Computed values

monoclinic perovskite LaVO3 was studied in r²SCAN+U, where its bulk modulus without zero-point or thermal effects equals 177 GPa, its bulk modulus (0 K) equals 172 GPa, its bulk modulus (300 K) equals 166 GPa, its C_p(300 K) equals 102.5 J/(mol K) and its gravimetric heat capacity (T = 300 K) equals 0.430 J/g·K.
SrCu2O2 in I41/amd was studied in r2SCAN, where its bulk modulus without zero-point or thermal effects equals 76 GPa, its bulk modulus (0 K) equals 74 GPa, its bulk modulus (300 K) equals 71 GPa, its C_p(300 K) equals 108.5 J/(mol K) and its gravimetric heat capacity (T = 300 K) equals 0.439 J/g·K.